[HSE06 with spin–orbit coupling] ordered Mg₀.₇₅Hg₀.₂₅S (P-43m, #215), n-type carriers: maximum PF/τ at 300 K = 2.0 ×10¹⁰ W/(m K² s), maximum PF/τ at 600 K = 5.4 ×10¹⁰ W/(m K² s), maximum PF/τ at 900 K = 9.7 ×10¹⁰ W/(m K² s)
[HSE06 with spin-orbit coupling] K₅Hg₃Sn₂Bi (Cmc2₁, #36): difference between the direct and fundamental band gaps (HSE06+SOC) = 0.11 eV, HSE06 band gap reduction due to spin-orbit coupling = -0.30 eV, HSE06 band gap without SOC = 0.00 eV
[r2SCAN+rVV10] TaP₄S₅Cl₅ (P-1, #2): convex hull distance ΔE_hull = 0.0 meV/atom, cohesive energy of the solid = 3.75 eV per atom, theoretical density = 2.86 g/cm³, formation energy with SOC = -0.783 eV per atom
[r2SCAN] LaIrCuIn₅ (Imm2, #44): reflectance at 450 nm = 57 %, reflectance at 550 nm = 58 %, reflectance at 633 nm = 60 %, reflectance at 650 nm = 61 %
[rVV10] PdAlO₂ (R-3m, #166): lowest optical phonon frequency at Γ (imaginary shown as negative) = 166.5 cm-1
[PBEsol] IrAsTe (Pmn2₁, #31), under biaxial strain of +2% in the (100) plane: lowest optical phonon frequency at Γ (imaginary shown as negative) = 93.78 cm-1
[r2SCAN] La₈RuRh₃ (C222, #21): mean net atomic charge of La from Bader analysis = 0.91 e, mean net atomic charge of Ru from Bader analysis = -1.82 e, mean net atomic charge of Rh from Bader analysis = -1.83 e
[r2SCAN+U] Ba₂FeIrO₆ (P-3m1, #164): elastic stiffness constant C11 = 244 GPa, elastic stiffness constant C12 = 91.4 GPa, elastic stiffness constant C13 = 88.7 GPa, elastic stiffness constant C33 = 260 GPa, elastic stiffness constant C44 = 60.4 GPa, elastic stiffness constant C14 = -6.0 GPa
[r2SCAN] Cu3Al (Pmmn), at 600 K: 100 × F_cubic/F_harmonic at classical thermal displacements = 27, percentage contribution of four-phonon processes to the scattering of heat-carrying phonons = 16, wave-like tunneling share of κL in percent = 9
[r2SCAN+rVV10] BaGaBi (P3m1, #156): calculated energy gap = 0.3 eV
[an optimally tuned hybrid (PBE-based)] Ga7AlO12 (P-1): tuned fraction of short-range exact exchange = 27.4 %, spread Ω of the Wannier function used in the optimal tuning = 0.99 Å²
[r2SCAN+rVV10] C₁₃H₁₀NO₂P (C2, #5): average volume of carbon atoms by Bader partitioning = 11.5 Å3, average volume of hydrogen atoms by Bader partitioning = 6.1 Å3, average volume of phosphorus atoms by Bader partitioning = 4.7 Å3, average volume of oxygen atoms by Bader partitioning = 19.4 Å3, average volume of nitrogen atoms by Bader partitioning = 15.7 Å3
[r2SCAN] Mn₂Ge (P-62m, #189): unscreened plasma frequency = 3.38 eV, rms electron group velocity at EF = 3.75 ×10⁵ m/s, product of electrical resistivity ρ and carrier mean free path λ = 19.1 ×10⁻¹⁶ Ω m², minimum unscreened plasma frequency = 3.11 eV, ħω_p (max) = 3.87 eV, ρλ along the most favorable axis = 11.4 ×10⁻¹⁶ Ω m²
[r2SCAN] Sc3GaO (P63/mmc): saturation magnetization = 0.18 T, P(EF) = -27 %
[r2SCAN] Sr₂Hg(BO₃)₂ (C2/m, #12): ΔE(VB1–VB2) = 0.51 eV
[HSE06+D3] HfNAt (Pmmn), sheet, 1 layer: valence band maximum below the vacuum level = 5.6 eV
[HSE06 with spin–orbit coupling] NbRhSi (Pnma, #62): intrinsic carrier concentration ni at T = 300 K = 5.2e+20 cm⁻³, intrinsic carrier concentration ni at T = 600 K = 6.1e+20 cm⁻³, intrinsic carrier concentration ni at T = 900 K = 7.6e+20 cm⁻³
[r2SCAN] NbZn (P2₁/m, #11): electrical resistivity at 300 K = 32 micro-ohm cm
[HSE06] Li₂NiGaO₄ (P2/m, #10): calculated energy gap = 1.8 eV
[r2SCAN with independent particles and HSE06's gap, where absorption reaches 1 per μm] Mg₂CdTe₃ (Cc, #9), gap: HSE06, wavelength: 589, thickness: 30: threshold energy hν for an absorption coefficient of 1 per micron = 2.74 eV
[r2SCAN shifted to the HSE06 gap] BaZnZr₂N₄ (Cmcm, #63): RI (long-wavelength limit) = 2.79, optical permittivity ε_opt = 7.78, optical constant n at 589 nm = 3.14, birefringence Δn at long wavelengths = 0.143, birefringence at a wavelength of 589 nm = 0.446, photon energy at which the direct absorption coefficient reaches 1 μm⁻¹ = 1.95 eV
[PBEsol] LiCdInSe₃ (Cm, #8), (010) slab, 10.5 Å thick: valence band maximum below the vacuum level = 5.8 eV
[r2SCAN+U] MnF3 (Pm-3m): Vzz(Mn) = 0.00 ×10²¹ V/m², Vzz(F) = 17.2 ×10²¹ V/m², electric field gradient asymmetry η at the fluorine nucleus = 0.00
[r2SCAN] Na₂Zn(SeO₄)₂·2H₂O (P-1, #2), calculated at 300 K: 100 × F_cubic/F_harmonic at classical thermal displacements = 19, wave-like tunneling share of κL in percent = 27
[HSE06] A-type lanthanum(III) oxide: calculated direct gap Eg^dir = 5.42 eV, calculated fundamental gap including spin–orbit effects = 5.27 eV [expt.: band gap = 6.0 eV (indirect, approximate); La2O3 (C-form, Ia-3): optical gap = 5.6 eV (film, onset of strong absorption, UV absorption edge)]
[r2SCAN+rVV10] TiRe(110) deposited on MgS(100) (remark: this method failed a lab check: work of separation): separation work = 1.47 J/m2
[SevenNet-l3i5 (machine-learned potential)] TiNiZn₅ (P4/mmm, #123), under biaxial strain of +2.4% in the (001) plane: volume = 15 Å³/atom
[r2SCAN with HSE06 band edges] Sr₇GeN₆ (Pbcn, #60), N vacancy, on the 8d position, fractional coordinates 0.04, 0.4, 0.36 (remark: further charges may be stable): full width at half maximum of the emission band at 300 K for electron capture at charge +2 = 0.43 eV
[r2SCAN+rVV10] C₄H₁₁GaN₂S₂ (P2₁/c, #14): ΔE(VB1–VB2) = 0.00 eV
[HSE06] CsPtF6 (R-3m): largest sphere-integrated Pt moment magnitude = 0.45 Bohr magnetons
[r2SCAN] SrAg₄In (F-43m, #216): dNN(Ag–Ag) = 2.82 Å, nearest-neighbour Ag–In distance = 3.32 Å, nearest-neighbour Sr–Ag distance = 3.32 Å
[r2SCAN] MgₓMn₁₋ₓCuSb (x = 0.75) (F-43m, #216), configurationally random alloy: average sphere-integrated spin moment magnitude per Mn atom = 4.22 Bohr magnetons